DFT results

DFT-r2SCAN gives Sr2Pd2Al (Fdd2, #43) a median phonon energy weighted by contribution to the resistivity at 77 K of 9.9 meV.